DFT results

CaP2N4 (Cc)
functional: r²SCAN
percent a-axis strain at 1% volumetric strain: 0.49
per cent change in b-axis length for a unit-cell volume change of 1 per cent: 0.50
Δc/c$_0$ in percent at a ΔV/V$_0$ of 1%: 0.28

Zn$_2$SSe (Cm), +1% uniaxial strain along [100]
functional: Stillinger-Weber (force field)
energy relative to the unstrained structure: 0.536 meV atom⁻¹
uniaxial tensile stress (negative in compression): 0.829 GPa

C4H16Cl6N2Pt (Immm), -2.4% uniaxial strain along [100], other dimensions held
functional: r²SCAN+D3(BJ)
remark: doubtful
conduction-band effective mass: 1.56 m_e

K$_2$PdO$_2$ (Immm)
functional: HSE
calculated E$_g$^dir: 3.51 eV
calculated electronic band gap E$_g$ with SOC included: 3.31 eV

La3Cu3Bi4 (I-43d), La on Cu's site, in the growth that favours it most
functional: r²SCAN+rVV10 with HSE06 band edges
remark: further charges may be stable
formation energy ΔE$_f$ with the Fermi level at the center of the bandgap: 5.17 eV

2H-silver nickelate (P6$_3$/mmc), (0001) facet, outermost layer Ag, subsurface O
functional: r²SCAN
work function φ: 5.01 eV

AgScP$_2$O$_7$ (C2)
functional: r²SCAN
remark: without LO-TO splitting
highest phonon wavenumber at q = 0 (without LO–TO splitting): 1106 cm-1

strontium orthogermanate (Pna2$_1$), hydrogen interstitial defect ($\mathrm{H_{i}}$)
functional: HSE
(-/+) defect level above the top of the valence band: 3.97 eV
(-/+) defect level below the bottom of the conduction band: 1.50 eV

Sc$_4$IrIn$_3$ (P4/mmm)
functional: r²SCAN
K$_0$: 83 GPa

rubidium lithium molybdate (Cc)
functional: r²SCAN
remark: signs depend on the cell's orientation
electronic contribution to the Pockels coefficient r$_{62}$: 0.68 pm/V
electronic contribution to the Pockels coefficient r$_{33}$: 0.90 pm/V
electronic contribution to the Pockels coefficient r$_{53}$: -0.56 pm/V
electronic contribution to the Pockels coefficient r$_{31}$: -0.56 pm/V
electronic contribution to the Pockels coefficient r$_{51}$: -0.48 pm/V
electronic contribution to the Pockels coefficient r$_{23}$: -0.33 pm/V

Mg$_3$PtAu$_2$ (P4/mmm)
functional: GGA-PBEsol
K$_0$: 104 GPa

CaAl2S4 (P-42m)
functional: HSE
lowest q = 0 optical phonon frequency ν$_{opt}$ (minus sign if imaginary): 100.7 cm-1

LaTi$_2$PdAu (I4mm)
functional: HSE
lowest q = 0 optical phonon frequency ν$_{opt}$ (minus sign if imaginary): 98.14 cm-1

Cr$_3$NbHf$_2$N$_6$ (P3m1), at 5 GPa
functional: r²SCAN
total magnetic moment per atom: 0.61 μ_B/atom

Ga$_2$TeS$_2$ (Cc), at 600 K
functional: r²SCAN+rVV10
grain-interior phonon thermal conductivity parallel to a at 100 nm grain size: 1.3 W/m-K
lattice contribution to the thermal conductivity along b within one grain of size 100 nm: 1.1 W/m-K
c-axis lattice thermal conductivity of a single 100 nm grain: 1.7 W/m-K

potassium ytterbium diselenide (R$\bar{3}$m)
functional: HSE
calculated E$_g$^dir: 1.70 eV